Calculated properties

monoclinic Sn2O3 (#12), under biaxial strain of +2% in the (001) plane by MACE-MPA-0+D3(BJ) (machine-learned potential) -> cell volume per atom 15.5 Å³ per atom
half-Heusler LuPtBi by LDA -> cell volume per atom 23.1 Å³ per atom
tetragonal Mo8Pd (#139) by SG4 -> cell volume per atom 15.4 Å³ per atom
tetragonal CrPd14Bi (#123) by r²SCAN -> cell volume per atom 15.4 Å³ per atom
orthorhombic Li2CdGeSe2Te2 (#42), under biaxial strain of +1% in the (010) plane by PET-OMat-S+D3(BJ) (machine-learned potential) -> cell volume per atom 27.1 Å³ per atom
monoclinic NaCaBeF5 (#15) by r²SCAN -> cell volume per atom 13.5 Å³ per atom
orthorhombic Mo2IrRh (#65) by r²SCAN -> cell volume per atom 14.6 Å³ per atom
orthorhombic Cd3ZnTe3S (#25) by HSE06 -> cell volume per atom 30.9 Å³ per atom
Ga5AlN6 (Cmmm) by PBEsol -> cell volume per atom 9.2 Å³ per atom
monoclinic In3GaAsPSb2 (#8), under biaxial strain of -1.5% in the (001) plane by HISS -> cell volume per atom 28.2 Å³ per atom
Tl4CdHgTe4 (P2/m) by PBEsol -> cell volume per atom 33.6 Å³ per atom
PtNi3Ge4 (Pm) by MACE-MPA-0 (machine-learned potential) -> cell volume per atom 14.6 Å³ per atom
tetragonal Y4HfN4 (#87) by r²SCAN -> cell volume per atom 15.7 Å³ per atom
NdIr2Si2 (I4/mmm) by r²SCAN -> cell volume per atom 17.1 Å³ per atom
monoclinic Cr3O5 (#15) by r²SCAN+U -> cell volume per atom 9.9 Å³ per atom
monoclinic Rb2Na2AuBr2Cl (#10) by vdW-DF3-opt2 -> cell volume per atom 33.3 Å³ per atom
AuSbS2 (P-1) by PBEsol -> cell volume per atom 25.3 Å³ per atom
KCN (Pmmn) by r²SCAN -> cell volume per atom 22.5 Å³ per atom
orthorhombic Tb3Co2Ge3 (#63) by r²SCAN -> cell volume per atom 19.2 Å³ per atom
hexagonal NiMoN2 (#194) by r²SCAN -> cell volume per atom 10.9 Å³ per atom
orthorhombic LaZr2Pb (#63) by WC -> cell volume per atom 27.5 Å³ per atom
rhombohedral HfOCl2 (#160), under 0.5 GPa by rev-vdW-DF2 -> cell volume per atom 18.3 Å³ per atom
hexagonal Ba2SrI6 (#189) by PBEsol -> cell volume per atom 38.5 Å³ per atom
HfTi2Te6 (P-31m) by r²SCAN+rVV10 -> cell volume per atom 28.4 Å³ per atom